First-principles data

We ran DFT (r2SCAN) on Mo<sub>4</sub>ZnGeC<sub>2</sub> [P-6m2] and found that its modulus of rigidity is 106 GPa, its Young's modulus is 273 GPa, its ν is 0.28, its ρ is 8.57 g/cm³, its modulus of hydrostatic compression is 208 GPa and its universal elastic anisotropy index is 0.39.
When vanadium incorporated on the Mg sublattice in ordered Mg<sub>0.5</sub>Zn<sub>0.5</sub>Se [Pmc2<sub>1</sub>] is calculated with r2SCAN+rVV10 with HSE06 band edges, the 0–0 transition energy for hole capture starting from charge state 0 is 1.72 eV, the structural relaxation energy after a defect of charge 0 captures a hole is 0.48 eV, the average phonon energy ⟨ħω⟩ for hole trapping at a defect of charge 0 is 22 meV, the lower-bound Huang-Rhys factor for capture of a hole by the defect with charge 0 is 21.4, the classical barrier for nonradiative hole capture in charge state 0 is 0.80 eV and the emission maximum assuming radiative hole capture by a center of charge 0 is 1.24 eV.
We ran DFT (r2SCAN) on IrPt<sub>7</sub>Si<sub>2</sub> (001) [Pmm2] and found that its surface formation energy is 1.7 J m⁻².
When ScAg<sub>2</sub>Au [Pmmn] is calculated with DFT (r2SCAN), the mean Sc Bader volume is 10.8 Å^3, the mean Ag Bader volume is 19.0 Å^3 and the mean Au Bader volume is 23.2 Å^3.
When a configurationally random alloy of In<sub>0.625</sub>Ga<sub>0.375</sub>Se [P6<sub>3</sub>/mmc] is calculated with r2SCAN+rVV10, the average NN distance d(In–In) is 2.76 angstrom, the mean nearest-neighbour In–Ga distance is 2.62 angstrom, the mean nearest-neighbour In–Se distance is 2.64 angstrom, the average NN distance d(Ga–Ga) is 2.48 angstrom and the mean nearest-neighbour Ga–Se distance is 2.47 angstrom.
When Ti<sub>3</sub>Zn<sub>2</sub>Ga [P4/mmm] is calculated with DFT (r2SCAN), the unit cell dimension a is 2.813 angstrom, the length of lattice vector c is 11.56 angstrom, the ρ is 6.244 g/cm³ and the average nearest-neighbour interatomic distance is 2.766 angstrom.
We ran DFT (r2SCAN) on ZnAl<sub>7</sub> [Fm-3m] (remark: metallic, and in good metals electrons carry most of the heat) and found that its bulk modulus divided by modulus of rigidity is 2.01, its compressional wave velocity is 6.76 km s⁻¹, its transverse acoustic velocity is 3.70 km s⁻¹, its Debye sound velocity v<sub>D</sub> is 4.12 km s⁻¹, its Debye temperature (Θ<sub>D</sub>) is 489 K and its minimum lattice thermal conductivity is 1.3 W/m-K.
We ran r2SCAN+rVV10 on K<sub>2</sub>Cd<sub>2</sub>PuTe<sub>4</sub> [C2/m] and found that its heat of formation is -1.0 eV/atom.
We ran r2SCAN+rVV10 on ordered ZnTe<sub>0.25</sub>Se<sub>0.75</sub> [R3m] and found that its modulus of rigidity is 28 GPa and its Young's modulus is 74 GPa.
When HfZr<sub>2</sub>PtAu<sub>2</sub>Al<sub>3</sub> [Amm2] ((001) biaxial strain, ε<sub>∥</sub> = -4.5%, ε<sub>⊥</sub> = 0) is calculated with DFT-PBEsol, the R(589 nm) is 51.73 %, the optical constant n at 589 nm is 3.344, the extinction coefficient at 589 nm is 2.973, the optical constant n at 193 nm is 1.823 and the extinction coefficient at 193 nm is 2.072.
We ran DFT (r2SCAN) on Ba<sub>5</sub>Sr<sub>24</sub> [R3m] and found that its nearest-neighbour Sr–Sr distance is 3.99 angstrom, its nearest-neighbour Ba–Sr distance is 4.23 angstrom and its nearest-neighbour Ba–Ba distance is 4.70 angstrom.
We ran hybrid DFT (HSE06) on the (100) surface of La4CoBi2 [I4/mmm] (7.4 Å film) (remark: doubtful: it includes the strain energy of another functional's geometry) and found that its surface formation energy is 0.7 J m⁻².
When V2F7 [C2/c] is calculated with r2SCAN+U, the second-order elastic constant C<sub>46</sub> is 0.9 GPa.
We ran DFT (r2SCAN) on Sr<sub>3</sub>Al<sub>2</sub>O<sub>6</sub> [R-3m] and found that its volume per atom is 15 Å³ per atom.
When BaSn<sub>2</sub>F<sub>10</sub> [C2/c] is calculated with DFT (r2SCAN), the bulk modulus divided by modulus of rigidity is 2.29, the compressional wave velocity is 3.26 km s⁻¹, the transverse acoustic velocity is 1.71 km s⁻¹, the Debye sound velocity v<sub>D</sub> is 1.92 km s⁻¹, the Debye temperature (Θ<sub>D</sub>) is 235 K and the minimum lattice thermal conductivity is 0.63 W/m-K.
When EuPtGa [Pnma] is calculated with DFT (r2SCAN), the heat of formation is -1.0 eV/atom.
When tetragonal barium titanium nitride (BaTiN2) [P4/nmm, No. 129] is calculated with r2SCAN + SOC (remark: The undoped crystal's own electrons and holes change the coefficient by 10 μV/K or more up to 10¹⁸ per cm³ at 900 K, and the second set's often at heavier doping and lower temperature too. Those values hang on the gap, and on giving electrons and holes the same relaxation time. r2SCAN usually makes a gap too narrow. HSE06 gives these bands a gap of 1.74 eV), the S<sub>a</sub> (undoped, 600 K) is -363 uV/K and the S<sub>a</sub> (undoped, 900 K) is -212 uV/K.
We ran DFT (r2SCAN) on LaAl [Cmcm] and found that its spectral bandwidth of optical hyperbolicity is 0.00 eV, its C* is 1, its L* colour parameter is 83, its CIELAB a* is 0.00, its yellowness (b*) is -1 and its minimum ħω_p over polarizations is 2.04 eV.
We ran DFT (r2SCAN) on Ni<sub>2</sub>PtSi<sub>2</sub> [P4/mbm] and found that its Ni-3d N(E<sub>F</sub>) per eV per Ni atom is 0.14, its Pt-5d N(E<sub>F</sub>) per eV per Pt atom is 0.10 and its Si-3p N(E<sub>F</sub>) per eV per Si atom is 0.11.
We ran r2SCAN+U on ordered Sr<sub>0.25</sub>Ca<sub>0.75</sub>VO<sub>3</sub> [Pm] and found that its volume per atom is 11 Å³ per atom.
When Pd(NO3)2 [P21/c] is calculated with r2SCAN+rVV10, the volume per atom is 12 Å³ per atom.
We ran DFT (r2SCAN) on LiGa(SeO<sub>3</sub>)<sub>2</sub> [I-42d] and found that its second-order elastic constant C<sub>11</sub> is 125 GPa, its second-order elastic constant C<sub>12</sub> is 26.2 GPa, its second-order elastic constant C<sub>13</sub> is 19.5 GPa, its second-order elastic constant C<sub>33</sub> is 93.8 GPa, its second-order elastic constant C<sub>44</sub> is 21.8 GPa and its second-order elastic constant C<sub>66</sub> is 12.0 GPa.
We ran r2SCAN with HSE06 band edges on Mg incorporated on the Na sublattice (Mg<sub>Na</sub>) in Na<sub>8</sub>GeAs<sub>4</sub> [Fd-3m] (Wyckoff 16c, x = 0, y = 0, z = 0) and found that its (0/+) donor level above the valence band is 0.69 eV and its (0/+) donor level below the conduction band is 0.02 eV.
We ran DFT (r2SCAN) on the (001) surface of Cu2Sb-type MnAlGe [P4/nmm] (ending in Al over Ge) and found that its workfunction is 4.6 eV.